Calculations on K₄MnBr₆ (R3̄c, No. 167) with r2SCAN+U+rVV10 yield a Br quadrupolar coupling magnitude of 78.5 MHz and a maximum bromine nuclear quadrupole resonance (NQR) frequency of 39.7 MHz.